compound; symmetry; theory; mean atomic volume [Å³ per atom]
TaOF₂; No. 123; MACE-MPA-0 (machine-learned potential); 16.9
BaSrZr₂O₆; No. 65; DFT-r2SCAN; 14.5